Calculated properties

Crystal  Theory  Remark  Result
a-SiBZrOx (Si:B:Zr = 55:36:9)  r2SCAN+rVV10  a learned potential made the glass  harmonic vibrational heat capacity per unit mass at 100 K 0.274 J g⁻¹ K⁻¹; harmonic vibrational heat capacity per unit mass at 150 K 0.411 J g⁻¹ K⁻¹; harmonic vibrational heat capacity per unit mass at 200 K 0.529 J g⁻¹ K⁻¹; harmonic vibrational heat capacity per unit mass at 250 K 0.630 J g⁻¹ K⁻¹; harmonic vibrational heat capacity per unit mass at 300 K 0.716 J g⁻¹ K⁻¹; harmonic vibrational heat capacity per unit mass at 400 K 0.851 J g⁻¹ K⁻¹
TaSi amorphous alloy (atomic ratio Ta:Si = 80:20)  r²SCAN  a learned potential made the glass  harmonic vibrational heat capacity per unit mass at 500 K 0.162 J g⁻¹ K⁻¹; harmonic vibrational heat capacity per unit mass at 600 K 0.163 J g⁻¹ K⁻¹
amorphous P15Te50S35  r2SCAN+rVV10  a learned potential made the glass  harmonic vibrational heat capacity per unit mass at 500 K 0.302 J g⁻¹ K⁻¹; harmonic vibrational heat capacity per unit mass at 600 K 0.305 J g⁻¹ K⁻¹
a-SiAlBOx (Si:Al:B = 68:21:11)  r2SCAN+rVV10  a learned potential made the glass  harmonic vibrational heat capacity per unit mass at 500 K 0.998 J g⁻¹ K⁻¹; harmonic vibrational heat capacity per unit mass at 600 K 1.06 J g⁻¹ K⁻¹
amorphous Ta86Nb14 oxide  r2SCAN+rVV10  a learned potential made the glass  harmonic vibrational heat capacity per unit mass at 500 K 0.368 J g⁻¹ K⁻¹; harmonic vibrational heat capacity per unit mass at 600 K 0.381 J g⁻¹ K⁻¹
a-Ge–Te–Se (40 at.% Ge, 8 at.% Te and 52 at.% Se)  r2SCAN+rVV10  a learned potential made the glass  harmonic vibrational heat capacity per unit mass at 500 K 0.305 J g⁻¹ K⁻¹; harmonic vibrational heat capacity per unit mass at 600 K 0.306 J g⁻¹ K⁻¹
amorphous Co84Zr16  r²SCAN  a learned potential made the glass; some cells are partly ordered  harmonic vibrational heat capacity per unit mass at 500 K 0.379 J g⁻¹ K⁻¹; harmonic vibrational heat capacity per unit mass at 600 K 0.382 J g⁻¹ K⁻¹
a-In–As–S (18 at.% In, 44 at.% As and 38 at.% S)  r2SCAN+rVV10  a learned potential made the glass  harmonic vibrational heat capacity per unit mass at 500 K 0.369 J g⁻¹ K⁻¹; harmonic vibrational heat capacity per unit mass at 600 K 0.372 J g⁻¹ K⁻¹
amorphous Ni46Fe38B16  r²SCAN  a learned potential made the glass; some cells are partly ordered  harmonic vibrational heat capacity per unit mass at 500 K 0.474 J g⁻¹ K⁻¹; harmonic vibrational heat capacity per unit mass at 600 K 0.482 J g⁻¹ K⁻¹
a-Al-Hf-O-N (cation ratio Al:Hf = 50:50, N/(N+O) = 0.18)  r2SCAN+rVV10  a learned potential made the glass  harmonic vibrational heat capacity per unit mass at 500 K 0.439 J g⁻¹ K⁻¹; harmonic vibrational heat capacity per unit mass at 600 K 0.458 J g⁻¹ K⁻¹
a-LaHfOx (La:Hf = 52:48)  r2SCAN+rVV10  a learned potential made the glass  harmonic vibrational heat capacity per unit mass at 500 K 0.338 J g⁻¹ K⁻¹; harmonic vibrational heat capacity per unit mass at 600 K 0.346 J g⁻¹ K⁻¹
amorphous Sn52In26Ga22 oxide  r2SCAN+rVV10  a learned potential made the glass  harmonic vibrational heat capacity per unit mass at 100 K 0.164 J g⁻¹ K⁻¹; harmonic vibrational heat capacity per unit mass at 150 K 0.243 J g⁻¹ K⁻¹; harmonic vibrational heat capacity per unit mass at 200 K 0.306 J g⁻¹ K⁻¹; harmonic vibrational heat capacity per unit mass at 250 K 0.352 J g⁻¹ K⁻¹; harmonic vibrational heat capacity per unit mass at 300 K 0.387 J g⁻¹ K⁻¹; harmonic vibrational heat capacity per unit mass at 400 K 0.430 J g⁻¹ K⁻¹